| crystal | space group | theory | remark | result |
|---|---|---|---|---|
| InGaAs2(112) [zincblende (110)]/InGaP2(100) [zincblende (110)], fit 3 | - | r2SCAN+rVV10 | - | interfacial work of separation 1.71 J m-2; shortest interatomic distance across the interface 2.37 Å; potential energy step across the interfacial dipole layer -0.28 eV |
| Pt4Cr2Si | I4/mmm, tetragonal | r²SCAN | - | highest magnetic moment on any atom 3.24 μB; magnetization 0.00 T; abs((N_↑ − N_↓)/(N_↑ + N_↓)) at EF 0.00 %; FM stabilisation energy against the most favourable competing order -407 meV per magnetic atom |
| CrBaS3 | Cm, monoclinic | r²SCAN | - | bare plasma frequency ωpl 0.94 eV; Fermi-surface rms average of vF 1.06 ×10⁵ m/s; bulk resistivity × electron mean free path 68.2 ×10⁻¹⁶ Ω m²; minimum plasma frequency 0.61 eV; largest principal value of ωp 1.26 eV; product of resistivity and electron mean free path along the most favourable axis 44.4 ×10⁻¹⁶ Ω m² |
| Mg5EuSb4 | P-3m1, trigonal | r2SCAN+rVV10 | - | current spin polarisation P 96 % |
| CrMgSrF7 | P2_1/c, monoclinic | HSE06 | - | thermal-conductivity-weighted median phonon mean free path at 300 K from HSE06 BTE calculations 2.5 nm; fraction of the scattering of heat-carrying phonons arising from four-phonon (4ph) processes in an HSE06 Boltzmann transport calculation at 300 K 17.0 % |
| NaPmBr4 | P2/m | r2SCAN+rVV10 shifted to the HSE06 gap | 4f levels left out | E_onset (direct absorption, α = 1/μm) 4.59 eV; calculated E_onset − Eg 0.38 eV; E_onset (direct absorption, α = 10/μm) 5.33 eV; direct absorption coefficient at 589 nm 0.00 per μm; maximum theoretical PV efficiency for a 0.5-micrometer-thick absorber (direct absorption only) 0.0 % |
| Rh2Ge3 | C2/m, monoclinic | r²SCAN | - | real permittivity ε′ at 633 nm 11; ε2 at 633 nm 21 |
| MnKICl2 | P2_1/m, monoclinic | r2SCAN+U+rVV10 shifted to the HSE06 gap | - | refractive index in the long-wavelength limit 1.75; high-frequency dielectric constant 3.08; n at 589 nm 1.79; double refraction at long wavelengths 0.062; birefringence at 589 nm 0.071; constringence 31 |
| KLaSe2 | P63/mmc | BEEF-vdW | - | minimum optical phonon frequency ω_min at the Γ point (imaginary modes negative) 41.63 cm⁻¹ |
| LaBaKSiO5 | Ima2, orthorhombic | r2SCAN+U, at the ground state's structure | - | estimated depth of the Ce³⁺ 5d level below the conduction band edge 0.55 eV |
| Zn2MgY6 | Immm, orthorhombic | r²SCAN | - | hyperbolic bandwidth 0.00 eV; average imaginary part of the interband relative permittivity (800–2500 nm) 41 |
| TaO2(100)/TiN(100) | - | r2SCAN+rVV10 | - | interfacial work of separation 2.08 J m-2; shortest interatomic distance across the interface 1.92 Å; Φ(film) − Φ(substrate) 1.03 eV |